First-principles data

Mn22SiC6 in Fm-3m was studied in r²SCAN, where its magnetic moment equals 0.00 Bohr magnetons per atom.
Within HSE06, SnIr₇ in Fm-3m, #225 is found to have a computed energy gap of 0.00 eV.
TaHfPd₂Se₆ in P2/m, #10 was studied in r2SCAN+rVV10, where its ρ equals 7.57 g/cm³, its energy above the lowest-energy combination of other phases equals 87 meV/atom, its cohesive energy E_c equals 4.85 eV/atom and its total DOS at the Fermi energy equals 0.21 per eV per atom.
Within r2SCAN + SOC, Hf2MnRu in Fm-3m is found to have an orbital contribution to the Mn magnetic moment with spins oriented along the c axis of -0.014 Bohr magnetons, an orbital contribution to the Ru magnetic moment with spins oriented along the c axis of 0.004 Bohr magnetons, a local orbital moment on Mn for spin quantisation along the a axis of -0.013 Bohr magnetons and a local orbital moment on Ru for spin quantisation along the a axis of 0.008 Bohr magnetons.
Cu₄PdSr in P-6m2, #187 was studied in PET-OMat-S (machine-learned potential), where its heat of formation equals -0.20 eV/atom.
Within HSE06, the (110) surface of Ni4AgAl5 in P4/mmm (4.1 Å film) (remark: doubtful: it includes the strain energy of another functional's geometry) is found to have a γ_surf of 1.57 J m-2.
Within r²SCAN, Sn₂Al₃La₃ in Cmcm, #63 is found to have a ħω_p of 2.27 eV, a v_F,rms of 3.25 ×10⁵ m/s, an interconnect figure of merit ρλ of 32.8 ×10⁻¹⁶ Ω m², a minimum plasma energy ħω_p of 2.19 eV, a largest intraband plasma frequency of 2.36 eV and a ρλ along the most favorable axis of 31.7 ×10⁻¹⁶ Ω m².
The (10-10) surface of SrScSi4N7 in P63mc (ending in N over SrSi (out of SrScSi), 2 N, Sc (out of SrScSi), 2 Si, 2 N and Si2N3, from the bulk band edges) was studied in HSE06, where its E_vac − E_VBM equals 4.87 eV.
Bi₄Pt₃Te₂ in P3, #143 was studied in r2SCAN+rVV10, where its mean atomic volume equals 25.1 Å³/atom.
Within r²SCAN, Bi₂Ag₂Pd₅ in C2/m, #12 is found to have a number of 4d electrons per palladium atom in filled states of 9.4, an E_F-referenced center of mass of the occupied Pd 4d partial DOS of -2.49 eV, a number of 4d electrons per silver atom in filled states of 9.9, an E_F-referenced center of mass of the occupied Ag 4d partial DOS of -4.54 eV, a number of 6s electrons per bismuth atom in filled states of 1.8 and an E_F-referenced center of mass of the occupied Bi 6s partial DOS of -11.00 eV.
Within r2SCAN+rVV10, In₂Po₃ in Imm2, #44 is found to have an electric field gradient V_zz at In of -5.87 ×10²¹ V/m², an In-site field-gradient asymmetry parameter of 0.31, an absolute value of eQV_zz/h at the indium nucleus of 109 MHz and a maximum indium nuclear quadrupole resonance (NQR) frequency of 18.1 MHz.
Within r²SCAN, the (010) surface plane of BeSiAsP in Cc, #9 (top layer BeP, then SiAs) is found to have an outward shift δz of outer P atoms with respect to mid-slab of 0.04 Å and an outward shift δz of outer Be atoms with respect to mid-slab of -0.45 Å.